{"formula": "Rb2ZrCl4Br2", "sg": "No. 139", "xc": "r2SCAN", "unit cell volume (Z = 2) [Å³]": 565.8}
{"formula": "Zr2HfC3", "sg": "I4/mmm", "xc": "PBEsol", "volume of the unit cell (12 atoms) [Å³]": 150.8}